{"compound": "La2Ca3Si4", "space_group": "P2_1/c", "method": "DFT (r2SCAN)", "atomic volume [A^3/atom]": 26.2}
{"compound": "Al2GaScP4", "space_group": "C2/m", "method": "DFT (r2SCAN)", "atomic volume [A^3/atom]": 17.0}
{"compound": "TaFe2Ni2Zn", "space_group": "P-4m2", "system": "2 + 2 superlattice", "method": "MACE-MPA-0 (machine-learned potential)", "atomic volume [A^3/atom]": 12.6}
{"compound": "Sn2Pb3Si3", "space_group": "Amm2", "method": "DFT (r2SCAN)", "atomic volume [A^3/atom]": 31.2}